orthorhombic Ag$_2$BaSnS$_4$(001) on tetragonal platinum(II) sulfide (101)
functional: r2SCAN+rVV10 with HSE06 band edges
VBO (Ag$_2$BaSnS$_4$ − PtS): 0.45 eV
CBO (Ag$_2$BaSnS$_4$ − PtS): 0.20 eV

sulvanite-type copper vanadium selenide (110) on rhombohedral BiAlO$_3$(11$\bar{2}$0)
functional: r2SCAN+rVV10 with HSE06 band edges
VBO (Cu$_3$VSe$_4$ − BiAlO$_3$): 1.50 eV
CBO (Cu$_3$VSe$_4$ − BiAlO$_3$): -0.488 eV

rhombohedral chromium(III) chloride (0001) on monoclinic InGa$_3$N$_4$(010) [wurtzite (11-20)]
functional: r2SCAN+rVV10 with HSE06 band edges
VBO (CrCl$_3$ − InGa$_3$N$_4$): -2.33 eV
CBO (CrCl$_3$ − InGa$_3$N$_4$): -0.61 eV

c-BN(110) on tetragonal AlInP$_2$(100) [zincblende (110)]
functional: r2SCAN+rVV10 with HSE06 band edges
VBO (BN − AlInP$_2$): -2.22 eV
CBO (BN − AlInP$_2$): 1.38 eV